Computed values

When Au5Ge3F (P1) is calculated with DFT-PBEsol, the volume of the unit cell is 336.1 Å³ and the number of formula units Z is 2.

When Al<sub>2</sub>Ge<sub>2</sub>O<sub>7</sub> (C2/c) is calculated with DFT (LDA), the unit cell volume is 486.4 Å³ and the number of atoms in the cell is 44.

When PbGeSi (Imma) is calculated with PET-OMat-S (machine-learned potential), the unit cell volume is 338.1 Å³, the number of atoms in the cell is 12 and the volume per atom is 28.17 Å³.

When YScAlN3 (Imm2) is calculated with DFT (LDA), the volume of the conventional unit cell (Z = 2) is 134.5 Å³.